First-principles data

## C24H20N6O2 (space group P-1, #2)
r2SCAN+rVV10 shifted to the HSE06 gap results
photon energy at which the direct absorption coefficient reaches 1 μm⁻¹: 2.78 eV
calculated absorption onset relative to the band gap: 0.04 eV
photon energy at which the direct absorption coefficient reaches 10 μm⁻¹: 4.41 eV
direct contribution to the absorption coefficient at 589 nm: 0.00 per μm
ideal solar cell efficiency for a 0.5 μm thick absorber with direct absorption only: 3.4 %

## Fr2BrCl (space group R-3m)
r2SCAN+rVV10 shifted to the HSE06 gap results
photon energy at which the direct absorption coefficient reaches 1 μm⁻¹: 5.29 eV
calculated absorption onset relative to the band gap: 0.09 eV
photon energy at which the direct absorption coefficient reaches 10 μm⁻¹: 6.15 eV
direct contribution to the absorption coefficient at 589 nm: 0.00 per μm
ideal solar cell efficiency for a 0.5 μm thick absorber with direct absorption only: 0.0 %

## CsNaHgSe2 (space group Cmme, #67)
r2SCAN+rVV10 shifted to the HSE06 gap results
photon energy at which the direct absorption coefficient reaches 1 μm⁻¹: 3.22 eV
calculated absorption onset relative to the band gap: 0.36 eV
photon energy at which the direct absorption coefficient reaches 10 μm⁻¹: 3.60 eV
direct contribution to the absorption coefficient at 589 nm: 0.00 per μm
ideal solar cell efficiency for a 0.5 μm thick absorber with direct absorption only: 2.5 %

## BaTi2F11 (space group Ima2)
r2SCAN shifted to the HSE06 gap results
photon energy at which the direct absorption coefficient reaches 1 μm⁻¹: 3.63 eV
calculated absorption onset relative to the band gap: 0.51 eV
photon energy at which the direct absorption coefficient reaches 10 μm⁻¹: 3.97 eV
direct contribution to the absorption coefficient at 589 nm: 0.00 per μm
ideal solar cell efficiency for a 0.5 μm thick absorber with direct absorption only: 1.3 %

## CsMnI2Cl (space group P4/mmm, #123)
r2SCAN+U+rVV10 shifted to the HSE06 gap results
photon energy at which the direct absorption coefficient reaches 1 μm⁻¹: 3.63 eV
calculated absorption onset relative to the band gap: 0.39 eV
photon energy at which the direct absorption coefficient reaches 10 μm⁻¹: 4.29 eV
direct contribution to the absorption coefficient at 589 nm: 0.00 per μm
ideal solar cell efficiency for a 0.5 μm thick absorber with direct absorption only: 0.7 %

## C12H7Br2N (space group P21, #4)
r2SCAN+rVV10 shifted to the HSE06 gap results
photon energy at which the direct absorption coefficient reaches 1 μm⁻¹: 3.67 eV
calculated absorption onset relative to the band gap: 0.06 eV
photon energy at which the direct absorption coefficient reaches 10 μm⁻¹: 3.70 eV
direct contribution to the absorption coefficient at 589 nm: 0.00 per μm
ideal solar cell efficiency for a 0.5 μm thick absorber with direct absorption only: 0.6 %

## Tutton salt Tl2Zn(SO4)2·6H2O
r2SCAN shifted to the HSE06 gap results
photon energy at which the direct absorption coefficient reaches 1 μm⁻¹: 6.28 eV
calculated absorption onset relative to the band gap: 0.20 eV
photon energy at which the direct absorption coefficient reaches 10 μm⁻¹: 6.62 eV
direct contribution to the absorption coefficient at 589 nm: 0.00 per μm
ideal solar cell efficiency for a 0.5 μm thick absorber with direct absorption only: 0.0 %

## ZrMoO5 (space group C2/c)
r2SCAN shifted to the HSE06 gap results
photon energy at which the direct absorption coefficient reaches 1 μm⁻¹: 3.94 eV
calculated absorption onset relative to the band gap: 0.36 eV
photon energy at which the direct absorption coefficient reaches 10 μm⁻¹: 4.58 eV
direct contribution to the absorption coefficient at 589 nm: 0.00 per μm
ideal solar cell efficiency for a 0.5 μm thick absorber with direct absorption only: 0.2 %